LaTiSe₃ in No. 62 was studied in r²SCAN, where its average Bader volume per La atom equals 21.3 Å3, its average Bader volume per Ti atom equals 10.8 Å3 and its average Bader volume per Se atom equals 28.6 Å3.
Ca₂Ir in No. 12 was studied in r²SCAN, where its average Bader volume per Ca atom equals 16.4 Å3 and its average Bader volume per Ir atom equals 44.8 Å3.
Within r²SCAN+rVV10, C₂₆H₂₈Cl₂N₄O₂RuS₂ in No. 5 is found to have an average Bader volume per N atom of 11.1 Å3, an average Bader volume per H atom of 6.4 Å3, an average Bader volume per Ru atom of 13.2 Å3, an average Bader volume per C atom of 10.8 Å3, an average Bader volume per O atom of 18.1 Å3 and an average Bader volume per S atom of 10.5 Å3.
Within r²SCAN, CaSc₅Ga₆ in No. 12 is found to have an average Bader volume per Ca atom of 13.4 Å3, an average Bader volume per Sc atom of 12.5 Å3 and an average Bader volume per Ga atom of 26.0 Å3.
Within r²SCAN, MgMn₂RuC in No. 123 is found to have an average Bader volume per Mg atom of 5.7 Å3, an average Bader volume per Mn atom of 14.3 Å3, an average Bader volume per Ru atom of 21.6 Å3 and an average Bader volume per C atom of 9.9 Å3.
Within r²SCAN+rVV10, NbOTe₄Cl₄ in No. 2 is found to have an average Bader volume per Nb atom of 10.3 Å3, an average Bader volume per O atom of 14.7 Å3, an average Bader volume per Te atom of 35.2 Å3 and an average Bader volume per Cl atom of 30.0 Å3.
Within r²SCAN, Y3Zn9Ga2 in Immm is found to have an average Bader volume per Y atom of 16.0 Å3, an average Bader volume per Zn atom of 17.9 Å3 and an average Bader volume per Ga atom of 19.2 Å3.
Within r²SCAN+U+rVV10, Cu₅FeCl₁₂ in No. 2 is found to have an average Bader volume per Cu atom of 10.8 Å3, an average Bader volume per Fe atom of 10.8 Å3 and an average Bader volume per Cl atom of 26.2 Å3.